Computed values

double perovskite LiSr2ReO6 (Fm-3m, no. 225) / r2SCAN / conduction-band density-of-states effective mass: 2.6 m_0 / conduction band effective density of states N_c at 300 K: 1.1e+20 cm⁻³ / splitting between the lowest and second-lowest conduction bands: 0.86 eV / effective mass of a hole (m*_h): 2.2 m_0 / hole DOS effective mass: 6.2 m_0 / effective density of states in the valence band at 300 K: 3.9e+20 cm⁻³
Zn2(PO4)(OH) (Pnnm) / r2SCAN / conduction-band density-of-states effective mass: 0.43 m_0 / conduction band effective density of states N_c at 300 K: 7e+18 cm⁻³ / splitting between the lowest and second-lowest conduction bands: 2.03 eV / effective mass of a hole (m*_h): 2.5 m_0 / hole DOS effective mass: 4.4 m_0 / effective density of states in the valence band at 300 K: 2.3e+20 cm⁻³
Li3Y2ScSe6 (C2/m) / r2SCAN / conduction-band density-of-states effective mass: 1.2 m_0 / conduction band effective density of states N_c at 300 K: 3.2e+19 cm⁻³ / splitting between the lowest and second-lowest conduction bands: 0.40 eV / effective mass of a hole (m*_h): 0.79 m_0 / hole DOS effective mass: 2.3 m_0 / effective density of states in the valence band at 300 K: 8.7e+19 cm⁻³
Cs2VTe3 (Cmcm, no. 63) / r²SCAN+rVV10 / conduction-band density-of-states effective mass: 3.1 m_0 / conduction band effective density of states N_c at 300 K: 1.3e+20 cm⁻³ / energy offset of the next same-spin conduction band: 0.12 eV / effective mass of a hole (m*_h): 0.83 m_0 / hole DOS effective mass: 4.1 m_0 / effective density of states in the valence band at 300 K: 2.1e+20 cm⁻³
Ac2NBr3 (Ibam, no. 72) / r²SCAN+rVV10 / conduction-band density-of-states effective mass: 0.83 m_0 / conduction band effective density of states N_c at 300 K: 1.9e+19 cm⁻³ / splitting between the lowest and second-lowest conduction bands: 0.16 eV / effective mass of a hole (m*_h): 2.0 m_0 / hole DOS effective mass: 1.9 m_0 / effective density of states in the valence band at 300 K: 6.8e+19 cm⁻³
K3Mg2CdH9 (P-3m1, no. 164) / r2SCAN / conduction-band density-of-states effective mass: 0.32 m_0 / conduction band effective density of states N_c at 300 K: 4.6e+18 cm⁻³ / splitting between the lowest and second-lowest conduction bands: 2.32 eV / effective mass of a hole (m*_h): 0.61 m_0 / hole DOS effective mass: 1.5 m_0 / effective density of states in the valence band at 300 K: 4.7e+19 cm⁻³
CmCoH6 (R-3m, no. 166) / r2SCAN / conduction-band density-of-states effective mass: 1.1 m_0 / conduction band effective density of states N_c at 300 K: 3e+19 cm⁻³ / energy offset of the next same-spin conduction band: 2.97 eV / energy of the opposite-spin conduction band minimum above the CBM: 0.40 eV / effective mass of a hole (m*_h): 0.38 m_0 / hole DOS effective mass: 0.38 m_0
Sr2O(CN2) (R-3m, no. 166) / r2SCAN / conduction-band density-of-states effective mass: 1.9 m_0 / conduction band effective density of states N_c at 300 K: 6.7e+19 cm⁻³ / splitting between the lowest and second-lowest conduction bands: 1.53 eV / effective mass of a hole (m*_h): 1.6 m_0 / hole DOS effective mass: 2.9 m_0 / effective density of states in the valence band at 300 K: 1.2e+20 cm⁻³
AgNiF5 (C2/c, no. 15) / r²SCAN+U / conduction-band density-of-states effective mass: 13 m_0 / conduction band effective density of states N_c at 300 K: 1.2e+21 cm⁻³ / energy offset of the next same-spin conduction band: 0.00 eV / effective mass of a hole (m*_h): 3.3 m_0 / hole DOS effective mass: 8.7 m_0 / effective density of states in the valence band at 300 K: 6.5e+20 cm⁻³
SrY2Si2S8 (Cc, no. 9) / r2SCAN / conduction-band density-of-states effective mass: 8.1 m_0 / conduction band effective density of states N_c at 300 K: 5.8e+20 cm⁻³ / splitting between the lowest and second-lowest conduction bands: 0.00 eV / effective mass of a hole (m*_h): 6.4 m_0 / hole DOS effective mass: 8.6 m_0 / effective density of states in the valence band at 300 K: 6.4e+20 cm⁻³
Zn4V2O9 (P-3c1) / r2SCAN / conduction-band density-of-states effective mass: 1.6 m_0 / conduction band effective density of states N_c at 300 K: 5.1e+19 cm⁻³ / splitting between the lowest and second-lowest conduction bands: 0.00 eV / effective mass of a hole (m*_h): 1.8 m_0 / hole DOS effective mass: 4.2 m_0 / effective density of states in the valence band at 300 K: 2.2e+20 cm⁻³
Pb2(CN2)Br2 (C2/m) / r²SCAN+rVV10 / conduction-band density-of-states effective mass: 1.5 m_0 / conduction band effective density of states N_c at 300 K: 4.7e+19 cm⁻³ / splitting between the lowest and second-lowest conduction bands: 0.56 eV / effective mass of a hole (m*_h): 0.67 m_0 / hole DOS effective mass: 0.88 m_0 / effective density of states in the valence band at 300 K: 2.1e+19 cm⁻³
NaV3O6 (P-1, no. 2) / r²SCAN+U / conduction-band density-of-states effective mass: 8.9 m_0 / conduction band effective density of states N_c at 300 K: 6.7e+20 cm⁻³ / energy offset of the next same-spin conduction band: 0.00 eV / energy of the opposite-spin conduction band minimum above the CBM: 0.91 eV / effective mass of a hole (m*_h): 7.3 m_0 / hole DOS effective mass: 5.5 m_0
monoclinic thallium gallium diselenide (C2/c, no. 15) / r²SCAN+rVV10 / conduction-band density-of-states effective mass: 0.81 m_0 / conduction band effective density of states N_c at 300 K: 1.8e+19 cm⁻³ / splitting between the lowest and second-lowest conduction bands: 0.12 eV / effective mass of a hole (m*_h): 0.29 m_0 / hole DOS effective mass: 0.35 m_0 / effective density of states in the valence band at 300 K: 5.2e+18 cm⁻³
half-Heusler HfRhAs / r2SCAN / conduction-band density-of-states effective mass: 0.26 m_0 / conduction band effective density of states N_c at 300 K: 3.2e+18 cm⁻³ / splitting between the lowest and second-lowest conduction bands: 1.44 eV / effective mass of a hole (m*_h): 0.40 m_0 / hole DOS effective mass: 1.3 m_0 / effective density of states in the valence band at 300 K: 3.9e+19 cm⁻³
K2Mg(H2P2O7)2·2H2O (P-1, no. 2) / r2SCAN / conduction-band density-of-states effective mass: 0.53 m_0 / conduction band effective density of states N_c at 300 K: 9.7e+18 cm⁻³ / splitting between the lowest and second-lowest conduction bands: 2.27 eV / effective mass of a hole (m*_h): 26 m_0 / hole DOS effective mass: 20 m_0 / effective density of states in the valence band at 300 K: 2.2e+21 cm⁻³
BaCrO3 (C2221) / r²SCAN+U / conduction-band density-of-states effective mass: 9.6 m_0 / conduction band effective density of states N_c at 300 K: 7.4e+20 cm⁻³ / energy offset of the next same-spin conduction band: 0.00 eV / effective mass of a hole (m*_h): 10 m_0 / hole DOS effective mass: 6.9 m_0 / effective density of states in the valence band at 300 K: 4.6e+20 cm⁻³
KAg2ScCl6 (R3, no. 146) / r²SCAN+rVV10 / conduction-band density-of-states effective mass: 14 m_0 / conduction band effective density of states N_c at 300 K: 1.3e+21 cm⁻³ / splitting between the lowest and second-lowest conduction bands: 0.02 eV / effective mass of a hole (m*_h): 2.1 m_0 / hole DOS effective mass: 7.6 m_0 / effective density of states in the valence band at 300 K: 5.2e+20 cm⁻³
Ba2YCoO5 (P21/c) / r²SCAN+U / conduction-band density-of-states effective mass: 18 m_0 / conduction band effective density of states N_c at 300 K: 1.8e+21 cm⁻³ / energy offset of the next same-spin conduction band: 0.00 eV / effective mass of a hole (m*_h): 12 m_0 / hole DOS effective mass: 9.8 m_0 / effective density of states in the valence band at 300 K: 7.7e+20 cm⁻³
Cs2PoBr4Cl2 (I4/mmm, no. 139) / r²SCAN+rVV10 / conduction-band density-of-states effective mass: 1.3 m_0 / conduction band effective density of states N_c at 300 K: 3.8e+19 cm⁻³ / splitting between the lowest and second-lowest conduction bands: 0.92 eV / effective mass of a hole (m*_h): 1.7 m_0 / hole DOS effective mass: 3.8 m_0 / effective density of states in the valence band at 300 K: 1.9e+20 cm⁻³
Cs6HF5 (C2/m, no. 12) / r²SCAN+rVV10 / conduction-band density-of-states effective mass: 1.4 m_0 / conduction band effective density of states N_c at 300 K: 4.2e+19 cm⁻³ / splitting between the lowest and second-lowest conduction bands: 0.38 eV / effective mass of a hole (m*_h): 15 m_0 / hole DOS effective mass: 17 m_0 / effective density of states in the valence band at 300 K: 1.7e+21 cm⁻³
K5CuO2S (P4/mmm, no. 123) / r²SCAN+rVV10 / conduction-band density-of-states effective mass: 2.2 m_0 / conduction band effective density of states N_c at 300 K: 8e+19 cm⁻³ / splitting between the lowest and second-lowest conduction bands: 1.58 eV / effective mass of a hole (m*_h): 4.8 m_0 / hole DOS effective mass: 10 m_0 / effective density of states in the valence band at 300 K: 7.9e+20 cm⁻³
Ca3Al2(SeO3)6 (R-3c, no. 167) / r2SCAN / conduction-band density-of-states effective mass: 1.7 m_0 / conduction band effective density of states N_c at 300 K: 5.7e+19 cm⁻³ / splitting between the lowest and second-lowest conduction bands: 0.00 eV / effective mass of a hole (m*_h): 13 m_0 / hole DOS effective mass: 12 m_0 / effective density of states in the valence band at 300 K: 1.1e+21 cm⁻³
K3SnTe3 (P21/c, no. 14) / r²SCAN+rVV10 / conduction-band density-of-states effective mass: 2.0 m_0 / conduction band effective density of states N_c at 300 K: 7.2e+19 cm⁻³ / splitting between the lowest and second-lowest conduction bands: 0.10 eV / effective mass of a hole (m*_h): 0.91 m_0 / hole DOS effective mass: 2.0 m_0 / effective density of states in the valence band at 300 K: 6.9e+19 cm⁻³